Simulation summary

compound; space group; method; formation energy relative to the convex hull [meV per atom]; cohesive energy [eV per atom]; crystallographic density Dx [g cm⁻³]; formation energy E_f calculated with spin–orbit coupling (SOC) [eV per atom]
thallium dihydrogen phosphite (TlH2PO3); Pna2_1; r2SCAN; 9; 4.09; 4.69; -1.400